DFT results

At the r2SCAN level, Hf2ZrIrAu2Al3 (space group #38) shows a ħω_p (intraband, unscreened) of 2.85 eV, a minimum unscreened ħω_p over polarizations of 2.15 eV, a ħω of the lowest plasmon of 15.94 eV, a solar absorptance at zero transmittance of 47 %, a visible light transmittance of a 10 nm film of 26 % and a hyperbolic bandwidth of 0.00 eV.

At the r2SCAN level, WMo2Ga8 (space group C2/m) shows a theoretical band gap including spin-orbit coupling of 0.00 eV.

According to PET-OMat-S (machine-learned potential), Be3MgSeTe3 (space group R3m) (-0.8% uniaxial strain along [0001]) (remark: without LO-TO splitting) has a highest Γ-point phonon frequency of 533 cm-1.

According to r²SCAN with HSE06 band edges, an As dopant on a Si site in Si2(CN2)N2 (space group #41) (remark: further charges may be stable) has a (0/1-) level relative to the valence band maximum of 2.60 eV and a (0/1-) level's depth below the conduction band minimum of 3.17 eV.

According to r²SCAN+U, the (110) surface of wolframite-type MnMoO4 (space group P2/c) (ending in 2 O over MnMo) has a Mn magnetic moment (topmost sites, within atomic spheres) of 4.00 μ_B.

According to r2SCAN, a Cr dopant on a Mn site in MnBiAsO5 (space group #2) (1 out of 4) has a unit-cell parameter a of 5.331 Å, a length of lattice vector b of 6.999 Å, a lattice parameter c of 6.905 Å, an average distance from the impurity site to the 6 nearest atoms of 2.150 Å and a per-atom volume change ΔV/V0 of 0.214 %.

According to r2SCAN, YNi5Si2 (space group #71) has an average volume per atom of 13 Å³ per atom.

According to HSE06 + spin-orbit coupling, holes in As2Se2S (space group #160) has an absolute Seebeck coefficient S(T = 300 K) at doping level N = 1e+18 cm⁻³ of 592 μV K⁻¹, an absolute Seebeck coefficient S(T = 300 K) at doping level N = 1e+19 cm⁻³ of 395 μV K⁻¹, an absolute Seebeck coefficient S(T = 300 K) at doping level N = 1e+20 cm⁻³ of 212 μV K⁻¹ and an absolute Seebeck coefficient S(T = 300 K) at doping level N = 1e+21 cm⁻³ of 69 μV K⁻¹.

According to r²SCAN shifted to the HSE06 gap, Ag2PdF5 (space group C2/c) has a direct optical absorption onset E_onset at 1 μm⁻¹ of 2.92 eV, a theoretical blueshift of the absorption onset from the bandgap of 0.19 eV, a direct optical absorption onset E_onset at 10 μm⁻¹ of 2.97 eV, an α at 589 nm (direct transitions only) of 0.00 per μm and a photovoltaic efficiency limit of a 0.5 μm film from direct optical transitions of 5.9 %.

According to r2SCAN, PtCuAu2 (space group #123) has a L* of 82, a CIE 1976 a* coordinate of 1, a b* value of 6 and a chroma C* of 6.

According to r²SCAN+U+rVV10, Cu3FeGa2Rh2O9 (space group #187) has a bulk modulus B0 of 189 GPa.

According to MACE-MPA-0 (machine-learned potential), YRu3B2 (space group #191) has a ΔHf of -0.5 eV atom⁻¹.